| formula | space group | functional | result |
|---|---|---|---|
| YbZnGe | #194 | r2SCAN | conventional cell volume 121.0 Å³; number of atoms in the cell 6 |
| CaPt2As | I-42d | PET-OMat-S (machine-learned potential) | unit cell volume (Z = 4) 410.9 Å³ |